First-principles data

Crystal & Symmetry & Theory & Remark & Result \\
\hline
NiSi3V & No. 10 & DFT-r2SCAN & another spin order may be lower & magnetic moment 1.83 μB/formula unit \\
CrLiS4Sn & No. 74 & DFT-r2SCAN & - & total magnetic moment per formula unit 0.00 μB \\
Bi2MnZr4 & No. 140 & DFT-r2SCAN & - & net moment 0.00 μB/formula unit \\
CrMgO4 & No. 12 & DFT-r2SCAN & - & net moment 0.00 μB/formula unit \\
pyrite-type MnTe2 & No. 205 & DFT-HSE06 & other calculations of this phase find no net moment & magnetic moment 5.00 μB per formula unit \\
CuO3Ra2 & No. 71 & r2SCAN+U & - & total spin moment 0.00 μB/formula unit \\
AsLiO2 & No. 14 & DFT-r2SCAN & - & total magnetic moment per formula unit 0.00 μB \\
BaF8Y2 & No. 23 & DFT-r2SCAN & - & magnetic moment 0.00 μB per formula unit \\